Simulation summary

rev-vdW-DF2 predicts that Pb3GeSn2 (P3m1) has a unit-cell volume (6 atoms) of 223.3 Å³.